Computed values

When Ba2RhZn3 (Fmmm) is calculated with r2SCAN, the shortest Rh–Zn distance is 2.50 Å, the shortest Ba–Rh distance is 3.33 Å and the shortest Ba–Zn distance is 3.41 Å.
When Rb₂DyAcSe₄ (P2/m) is calculated with r2SCAN+rVV10, the shortest Dy–Se distance is 2.90 Å, the shortest Ac–Se distance is 3.08 Å and the shortest Rb–Se distance is 3.38 Å.
We ran r2SCAN on Cu4SBr3 (Pmn21) and found that its shortest Cu–S distance is 2.17 Å and its shortest Cu–Br distance is 2.47 Å.
When MnNi₅Sb (P4/mmm) is calculated with r2SCAN, the shortest Mn–Ni distance is 2.50 Å, the shortest Ni–Ni distance is 2.50 Å and the shortest Ni–Sb distance is 2.56 Å.
When CaCu5Ge2 (Immm) is calculated with r2SCAN, the shortest Cu–Ge distance is 2.35 Å and the shortest Ca–Ge distance is 3.00 Å.
When Sc₂MgIr₄Ga (P4/mmm) is calculated with r2SCAN, the shortest Ir–Ga distance is 2.69 Å, the shortest Sc–Ir distance is 2.69 Å and the shortest Mg–Ir distance is 2.73 Å.
We ran r2SCAN on Ti3Au4Al2 (P-3m1) and found that its shortest Ti–Au distance is 2.73 Å and its shortest Au–Al distance is 2.75 Å.
When LiTa4O8 (Cm) is calculated with r2SCAN, the shortest Ta–O distance is 1.94 Å and the shortest Li–O distance is 1.96 Å.